Computed values

formula  symmetry  method  remark  result
HfSe₃  P2₁/m  rev-vdW-DF2  -  unit cell volume (8 atoms) 187.4 Å³; volume per atom 23.43 Å³
Cd₃SeTe₂  Cm  DFT (LDA)  -  conventional cell volume 755.8 Å³; number of atoms in the cell 24
CsLiO₂Cl  Cm  HSEsol+SOC  -  volume of the conventional unit cell (10 atoms) 231.0 Å³
Ga-I  -  DFT-PBE  -  unit cell volume (8 atoms) 162.4 Å³; volume per atom 20.30 Å³
CaPd2Sn  C2/m  HISS  -  volume of the conventional unit cell 170.9 Å³; number of formula units Z 2
beta-CuNb₂O₆  -  r2SCAN+U  -  cell volume V (36 atoms) 407.5 Å³
ZnV2N4  Fd-3m  r2SCAN+D3(BJ)-ATM  -  cell volume (Z = 8) 555.9 Å³; volume per atom 9.927 Å³
Ag₄Co  I4/m  DFT-PBEsol  -  unit cell volume (10 atoms) 156.2 Å³; volume per atom 15.62 Å³
Mn₂SeO₅  C2/m  PBE+U  -  conventional cell volume (Z = 4) 490.6 Å³
B₃P₂Sb  P3m1  DFT (LDA)  -  cell volume 160.9 Å³; number of formula units Z 2; volume per atom 13.41 Å³
LiThNS  R-3m  DFT (r2SCAN)  -  unit cell volume (hexagonal axes) 429.8 Å³; number of atoms in the cell 24
Rb₂Sc₂F₄Br₃Cl  I4mm  hybrid DFT (HSE06)  -  unit cell volume (Z = 2) 600.0 Å³
RbCoO₂  P6₃/mmc  PET-OMat-S (machine-learned potential)  -  unit cell volume (Z = 2) 99.54 Å³; volume per atom 12.44 Å³
KCuSe  P6₃/mmc  hybrid DFT (HSE06)  -  unit cell volume (Z = 2) 148.6 Å³; volume per atom 24.76 Å³
B2 ErAu  -  PBE0  -  unit cell volume 44.86 Å³; number of atoms in the cell 2
IrPt  P4/nmm  r2SCAN+SOC  -  volume of the conventional unit cell (4 atoms) 59.10 Å³
CdZn₃O₄  P1  DFT-PBEsol  -  conventional cell volume 102.9 Å³; number of atoms in the cell 8
Sr2W2O3N3  R-3m  DFT (r2SCAN)  -  unit cell volume (hexagonal axes, Z = 3) 377.1 Å³
PH4Cl  F-43m  vdW-DF2  -  unit cell volume (24 atoms) 397.9 Å³
Pu₂Ni₂Sn  P4/mbm  DFT-PBEsol  not the ground state  volume of the conventional unit cell 187.7 Å³; number of atoms in the cell 10
In₅SbSe₂Te₇  P3m1  DFT (LDA)  -  volume of the unit cell (Z = 1) 426.9 Å³; volume per atom 28.46 Å³
normal spinel Mg₂SnO₄  Fd-3m  DFT (r2SCAN)  -  volume of the unit cell 630.0 Å³; number of formula units Z 8; volume per atom 11.25 Å³
Sr₅P₂O₂  Pmn2₁  DFT (r2SCAN)  -  volume of the unit cell (Z = 2) 473.0 Å³
V₅Ge₃  I4/mcm  PET-OMATPES (a learned potential that was trained on r2SCAN), at its own relaxed structure and not DFT's  -  cell volume (32 atoms) 435.8 Å³